Simulation summary

When PdPt2F9 (C2) is calculated with r²SCAN and PBEsol+U, the highest polar longitudinal optical phonon frequency is 608 1/cm. We ran r²SCAN with HSE06 band edges on chlorine incorporated on the oxygen sublattice (Cl_O) in Lu2Sn2O7 (Fd-3m) (8a site, fractional coordinates 0.12, 0.12, 0.12, growth limit where the defect forms most readily) (remark: further charges may be stable) and found that its formation energy E_f of the defect with charge +1 for a Fermi level at the top of the valence band is 0.15 eV and its formation energy E_f of the defect with charge -1 for a Fermi level at the top of the valence band is 8.54 eV. We ran r²SCAN on Mn5AgGe4 (P-3) and found that its density is 7.37 g/cc, its energy above the convex hull of competing phases is 59 meV/atom, its cohesive energy is 3.55 eV per atom and its density of states at the Fermi level is 0.39 per eV per atom. We ran r²SCAN on BaCu2Si2 (Cmcm) (remark: metallic, and in good metals electrons carry most of the heat) and found that its bulk-to-shear modulus ratio is 2.49, its vl is 4.19 km/s, its transverse acoustic velocity is 2.14 km/s, its mean sound speed is 2.40 km/s, its θD is 260 K and its minimal lattice thermal conductivity (k_min) is 0.62 W m-1 K-1. When amorphous Si91Ti9 oxide is calculated with r²SCAN with HSE06's shift (remark: a learned potential made the glass), the n(633 nm) is 1.529. When RbKPtS2 (Imm2) is calculated with r²SCAN+rVV10, the average Bader charge of Rb is 0.78 e, the average Bader charge of K is 0.80 e, the average Bader charge of Pt is 0.06 e and the average Bader charge of S is -0.82 e. We ran Boltzmann equation in r²SCAN, with S's mass set to 43.1 on PdS (P42/mmc) (temperature: 300, mass of: S, mass: 43.1) (remark: without scattering by electrons) and found that its r2SCAN lattice thermal conductivity κ_lat in the b direction at room temperature from the Boltzmann transport equation with one element's mass altered is 40.90 W m-1 K-1 and its κL along c at room temperature (r2SCAN BTE, mass of one atomic species changed) is 30.94 W m-1 K-1. We ran PET-OMAD-S (machine-learned potential) on Cd4SnSTe4 (R-3m) and found that its enthalpy of formation is -0.3 eV per atom. When CaTe(100) [Fm-3m] on top of InP(110) [F-43m] is calculated with r²SCAN+rVV10, the work of separation is 0.365 J/m^2, the shortest distance across the interface is 2.86 angstrom and the interface dipole potential step ΔV is -0.824 eV. When Be4GaO4N (Imm2) is calculated with r²SCAN, the net magnetization is 0.0 μ_B/atom. When MgSc4C2S (P-6m2) is calculated with PBEsol, the room-temperature resistivity is 37 micro-ohm cm. When Zr2MoPd (P4/mmm) is calculated with r²SCAN, the ε″ (interband, 3 eV) is 19 and the ε″ (interband, 5 eV) is 11. We ran r²SCAN+rVV10 on C14H26Cu2N4O10 (P-1) and found that its calculated smallest direct gap is 1.28 eV. When La3BiCu2O8 (P4mm) is calculated with r²SCAN+U, the Vzz at the Bi nucleus is -2.32 ×10²¹ V/m², the ηQ(Bi) is 0.00, the magnitude of the Bi quadrupole coupling constant is 23.6 MHz and the maximum bismuth nuclear quadrupole resonance (NQR) frequency is 3.94 MHz. We ran r²SCAN on Hf2Ta3WC6 (P-3m1) and found that its density is 14.05 g/cc, its average nearest-neighbour interatomic distance is 2.236 angstrom, its lattice constant a is 3.184 angstrom, its c lattice constant is 15.56 angstrom and its ⟨dNN⟩ (W site, 6-fold coordination) is 2.208 angstrom. We ran r²SCAN on cubic Mg3P2 and found that its per-axis rms displacement of Mg atoms from equilibrium at 298 K is 0.100 angstrom and its per-axis rms displacement of P atoms from equilibrium at 298 K is 0.089 angstrom. We ran r²SCAN on Ca2Au5Ge2 (P4/mmm) and found that its unscreened intraband plasma energy is 5.61 eV, its lowest unscreened intraband plasma energy over electric-field directions is 5.48 eV, its lowest plasmon energy is 11.99 eV, its −ε′/ε″ (633 nm) is 0.44, its total solar absorptance of an opaque surface is 33 % and its visible light transmittance of a 10 nm film is 27 %. We ran r²SCAN + spin-orbit coupling on RbAuO2 (Cmcm) and found that its VB spin splitting is 0.00 meV, its VB spin-splitting coefficient α is 0.00 eV Å, its conduction band spin-splitting energy is 0.00 meV and its CB spin-splitting coefficient α is 0.00 eV Å. When CsRbPdBr4 (Pmmm) is calculated with r²SCAN+rVV10, the me* is 1.00 m_e. When CaPt2Si (Pnma) is calculated with r²SCAN, the resistivity × MFP, worst axis is 28.5 ×10⁻¹⁶ Ω m². When ScAgTe2 (P-4m2) is calculated with HSE06+D3, the mean atomic volume is 32 A^3/atom. When the complex formed by boron incorporated on the silicon sublattice and magnesium incorporated on the silicon sublattice (B_Si–Mg_Si) in α-quartz SiO2 is calculated with HSE06 (remark: B_Si–Mg_Si(-3) may not be converged; shallow levels aren't counted), the lowest stable charge state q_min is -3 e. When Se vacancy in Sb4(P2Se6)3 (P21/c) (site 4e at 0.13 0.15 0.06) is calculated with DD-RSH-CAM, the trap level Et − Ev (+2/0) is 0.55 eV, the trap depth Ec − Et (+2/0) is 1.67 eV, the acceptor ionization energy (0/−1) is 1.89 eV, the trap depth Ec − Et (0/−1) is 0.33 eV, the trap level Et − Ev (−1/−2) is 1.92 eV and the trap depth Ec − Et (−1/−2) is 0.30 eV. We ran r²SCAN+rVV10 on Gd2SnI2 (P-3m1) (absolute temperature 300 K) and found that its phonon frequency below which 50% of the heat is carried is 39 1/cm and its phonon frequency below which 90% of the heat is carried is 99 1/cm.